{"formula": "LaRu2AsN", "sg": "#63", "xc": "DFT (r2SCAN)", "density of states at the Fermi energy [per eV per atom]": 0.48}
{"formula": "Y-Al compound YAl4", "sg": "#74", "xc": "DFT (r2SCAN)", "density of states at the Fermi energy [per eV per atom]": 0.26}
{"formula": "Yb3Cu2O4Br2", "sg": "#139", "xc": "r2SCAN+rVV10", "density of states at the Fermi energy [per eV per atom]": 1.25}
{"formula": "CaPt5Ga2", "sg": "Immm", "xc": "DFT (r2SCAN)", "density of states at the Fermi energy [per eV per atom]": 0.30}
{"formula": "TiRh2Zn", "sg": "Fm-3m", "xc": "DFT (r2SCAN)", "density of states at the Fermi energy [per eV per atom]": 0.11}
{"formula": "Hf2Rh5As (hafnium rhodium arsenide)", "sg": "#55", "xc": "DFT (r2SCAN)", "density of states at the Fermi energy [per eV per atom]": 0.067}
{"formula": "Y-Cu-Au compound Y2CuAu", "sg": "#11", "xc": "DFT (r2SCAN)", "density of states at the Fermi energy [per eV per atom]": 0.74}
{"formula": "Mg-Pd-In compound Mg6PdIn5", "sg": "#65", "xc": "DFT (r2SCAN)", "density of states at the Fermi energy [per eV per atom]": 0.34}
{"formula": "Zn-Ga-Sn compound Zn11GaSn", "sg": "#12", "xc": "DFT (r2SCAN)", "density of states at the Fermi energy [per eV per atom]": 0.29}
{"formula": "GdTc4Ge2 (gadolinium technetium germanide)", "sg": "#65", "xc": "DFT (r2SCAN)", "density of states at the Fermi energy [per eV per atom]": 0.66}
{"formula": "Na-Ag-Cd compound NaAg2Cd4", "sg": "#139", "xc": "DFT (r2SCAN)", "density of states at the Fermi energy [per eV per atom]": 0.35}
{"formula": "Ca2TiRh5B2 (calcium titanium rhodium boride)", "sg": "#127", "xc": "DFT (r2SCAN)", "density of states at the Fermi energy [per eV per atom]": 0.29}
{"formula": "La6SnAs2Se3", "sg": "#12", "xc": "r2SCAN+rVV10", "density of states at the Fermi energy [per eV per atom]": 0.35}
{"formula": "Zr-Al compound Zr2Al", "sg": "#140", "xc": "DFT (r2SCAN)", "density of states at the Fermi energy [per eV per atom]": 0.94}
{"formula": "La-Ni-Rh compound La6Ni2Rh", "sg": "#14", "xc": "DFT (r2SCAN)", "density of states at the Fermi energy [per eV per atom]": 0.90}
{"formula": "Sc6CoRh5", "sg": "Cmmm", "xc": "DFT (r2SCAN)", "density of states at the Fermi energy [per eV per atom]": 0.26}